Computed values

compound; space group; case; functional; remark; result
CeInTe2; R-3m; -; r²SCAN+rVV10; -; E(VB) − E(VB−1) in the spin channel of the valence-band maximum 0.38 eV
Cu2MgSe2; R-3m; -; r²SCAN with spin–orbit coupling; The undoped crystal's own electrons and holes change the coefficient by 10 μV/K or more up to 10¹⁸ per cm³ at 600 K and up to 10¹⁹ at 900 K, and the second set's often at heavier doping and lower temperature too. Those values, of which some even have their sign reversed, hang on the gap, and on giving electrons and holes the same relaxation time. r2SCAN usually makes a gap too narrow. HSE06 gives these bands a gap of 1.27 eV; "undoped electrical conductivity over relaxation time at 600 K 0.0079 ×10¹⁸ per Ω m s; undoped electrical conductivity over relaxation time at 900 K 0.14 ×10¹⁸ per Ω m s"
monoclinic HfO₂; -; defect pair of a Sr-on-Hf substitution and a La-on-Hf substitution; PBE0; the host may rearrange around La_Hf–Sr_Hf(-1); (3-/-) CTL above the VBM 2.00 eV
monoclinic CBr₄; -; -; HSE06+D3(BJ); -; computed Eg^dir 4.251 eV
MgInGa₁₄; No. 38; -; r2SCAN; -; "hyperbolic window width 0.00 eV; avg. Im ε_inter for λ from 800 to 2500 nm 108"
Ba₂AuP; No. 225; temperature: 600, carriers: holes, doping: 19; AMSET, without screening, in r²SCAN with spin-orbit coupling; -; "AMSET-calculated hole mobility μh at 600 K 33 cm² V⁻¹ s⁻¹; AMSET thermopower at 600 K for 10¹⁹ cm⁻³ hole doping 471 μV/K; p-type PF_max (AMSET, 600 K) 71.7 μW/(cm K²)"
InAlO2; R-3m; -; r²SCAN+rVV10; -; compression modulus 172 GPa
Li2Al2SeTe3; C2; -; PBEsol; -; "hole effective mass (harmonic mean over directions) 0.451 m₀; Hill-averaged shear modulus GH 13.25 GPa; Hill-averaged Young's modulus 34.97 GPa; νH 0.319; polycrystalline longitudinal sound velocity 3.555 km s⁻¹; polycrystalline shear wave velocity 1.831 km s⁻¹"
HfMo2Ga2; P4/mbm; -; r2SCAN; -; DOS(EF) 0.37 per eV per atom
Ru5Ni; P-6m2; at 5 GPa; PBEsol; -; density of electronic states g(E) within roughly 0.2 eV on either side of the Fermi level 0.939 states/eV per atom
MgNi₂O₃; No. 164; temp. 600 K; r²SCAN+U; -; "phonon thermal conductivity along the a axis 11 W/m-K; κ_lat (b axis) 11 W/m-K; lattice thermal conductivity along the c axis 8.9 W/m-K"
ordered Cs₀.₅Rb₀.₅ZnSb₀.₅P₀.₅; No. 164; 2/2 SL; r2SCAN; -; "mass density 4.424 g/cm³; mean nearest-neighbor separation 2.932 Å; unit-cell edge length a 4.356 Å; c-axis lattice parameter 22.93 Å; average distance between P and its 3 nearest neighbours 2.515 Å; average distance between Sb and its 3 nearest neighbours 2.515 Å"
C₂₀H₃₄N₄O₈Pd; No. 2; -; r²SCAN+rVV10 shifted to the HSE06 gap; -; "principal index of refraction at λ = 589 nm with vibration direction 34° from c 1.61; n(589 nm) at 18° from the a axis 1.71; principal index of refraction at λ = 589 nm with vibration direction 57° from c 1.71"
film of SrHBr(001) [P4/nmm] on ZnSnAs₂(100) [I4̄2d]; -; -; r²SCAN+rVV10 with HSE06 band edges; -; "valence-band edge of SrHBr above that of ZnSnAs₂ -2.45 eV; conduction-band edge of SrHBr above that of ZnSnAs₂ 1.68 eV"
TlThSe₂Cl; No. 11; -; r²SCAN with spin–orbit coupling; -; "valence-band spin splitting 0.00 meV; valence-band linear Rashba/Dresselhaus spin-splitting coefficient 0.00 eV Å; conduction band spin-splitting energy 0.00 meV; conduction-band spin-splitting coefficient α 0.00 eV Å"
In₀.₁₈₇₅Ga₀.₈₁₂₅As₀.₆₈₇₅Sb₀.₃₁₂₅/GaAsSb (Sb content 50%) heterojunction, strained to InP (001); -; -; HSE06 with spin–orbit coupling; -; "conduction-band edge of GaAs₀.₅Sb₀.₅ above that of In₀.₁₈₇₅Ga₀.₈₁₂₅As₀.₆₈₇₅Sb₀.₃₁₂₅ 0.254 eV; valence-band edge of In₀.₁₈₇₅Ga₀.₈₁₂₅As₀.₆₈₇₅Sb₀.₃₁₂₅ above that of GaAs₀.₅Sb₀.₅ -0.0822 eV; computed energy gap of In₀.₁₈₇₅Ga₀.₈₁₂₅As₀.₆₈₇₅Sb₀.₃₁₂₅ 0.569 eV; computed energy gap of GaAs₀.₅Sb₀.₅ 0.741 eV"